## PdRh3Sn4 (space group No. 6)
r2SCAN meta-GGA results
energy above the ground-state hull: 0.0 meV/atom
cohesive energy Ec: 4.68 eV per atom
total density of states (TDOS) at EF: 0.41 per eV per atom
unenhanced Sommerfeld coefficient γ: 7.76 mJ/(mol K²)
density ρ: 9.79 g cm⁻³
formation energy with SOC: -0.496 eV per atom

## Al4LaRhSi2 (space group No. 123)
PBEsol+DMFT results
Sommerfeld coefficient γ: 4.808 mJ/(mol K²)

## Al4Cu15Si (space group No. 123)
r2SCAN meta-GGA results
energy above the ground-state hull: 14 meV/atom
cohesive energy Ec: 4.03 eV per atom
total density of states (TDOS) at EF: 0.26 per eV per atom
unenhanced Sommerfeld coefficient γ: 12.4 mJ/(mol K²)
density ρ: 7.55 g cm⁻³

## BaN3Ni (space group No. 12)
r2SCAN meta-GGA results
phonon contribution to the entropy (T = 50 K): 18.5 J/(mol K)
phonon contribution to the entropy (T = 100 K): 48.5 J/(mol K)
phonon contribution to the entropy (T = 200 K): 96.0 J/(mol K)
phonon contribution to the entropy (T = 298 K): 132.0 J/(mol K)
phonon contribution to the entropy (T = 600 K): 205.5 J/(mol K)
phonon contribution to the entropy (T = 1000 K): 264.5 J/(mol K)

## BaO6SiTe (space group No. 163)
r2SCAN meta-GGA results
phonon contribution to the entropy (T = 50 K): 13.5 J/(mol K)
phonon contribution to the entropy (T = 100 K): 41.4 J/(mol K)
phonon contribution to the entropy (T = 200 K): 100.8 J/(mol K)
phonon contribution to the entropy (T = 298 K): 154.8 J/(mol K)
phonon contribution to the entropy (T = 600 K): 282.6 J/(mol K)
phonon contribution to the entropy (T = 1000 K): 389.7 J/(mol K)

## crystalline NiAl
r2SCAN meta-GGA results
reaction volume change ΔV/V0 (elements → compound): -11.2 %
heat of formation: -130.6 kJ/mol
energy relative to competing phases: -11.0 kJ/mol

## alpha-cristobalite O2Si
r2SCAN meta-GGA results
phonon contribution to the entropy (T = 50 K): 3.9 J/(mol K)
phonon contribution to the entropy (T = 100 K): 11.1 J/(mol K)
phonon contribution to the entropy (T = 200 K): 27.6 J/(mol K)
phonon contribution to the entropy (T = 298 K): 42.9 J/(mol K)
phonon contribution to the entropy (T = 600 K): 80.4 J/(mol K)
phonon contribution to the entropy (T = 1000 K): 114.3 J/(mol K)
observed: standard entropy 10.2 cal/(mol K) (α cristobalite, 298 K)

## AlLa2Ni6Si (space group No. 12)
r2SCAN meta-GGA results
energy above the ground-state hull: 85 meV/atom
cohesive energy Ec: 4.83 eV per atom
total density of states (TDOS) at EF: 0.65 per eV per atom
unenhanced Sommerfeld coefficient γ: 15.2 mJ/(mol K²)
density ρ: 6.84 g cm⁻³

## IrNi5 (space group No. 123)
r2SCAN meta-GGA results
energy above the ground-state hull: 57 meV/atom
cohesive energy Ec: 5.01 eV per atom
total density of states (TDOS) at EF: 1.19 per eV per atom
unenhanced Sommerfeld coefficient γ: 16.86 mJ/(mol K²)
density ρ: 11.86 g cm⁻³
formation energy with SOC: 0.045 eV per atom

## NdCo2B2 (space group I4/mmm)
PBEsol+DMFT results
Sommerfeld coefficient γ: 4.780 mJ/(mol K²)

## Ba3O7Ti2 (space group No. 42)
r²SCAN, harmonic, at constant volume results
harmonic heat capacity at 298 K by r2SCAN: 247 J/(mol K)

## CrB-type NbB (space group Cmcm)
PBEsol+DMFT results
Sommerfeld coefficient γ: 1.302 mJ/(mol K²)
observed: Sommerfeld coefficient 1.55 mJ/(mol K²)

## CaNdNiTaO6 (space group Pc)
a learned potential, harmonic, at constant volume, without any electrons' part, on a structure that the potential relaxed and DFT didn't results
harmonic heat capacity at 298 K by a learned potential: 197 J/(mol K)

## Ge4Ta3TiZr4 (space group No. 121)
PBEsol+DMFT results
Sommerfeld coefficient γ: 19.55 mJ/(mol K²)

## AlCo2NiPt2 (space group No. 12)
PBEsol+DMFT results
Sommerfeld coefficient γ: 61.98 mJ/(mol K²)

## Ni7Pt (space group No. 187)
PBEsol+DMFT results
Sommerfeld coefficient γ: 137.12 mJ/(mol K²)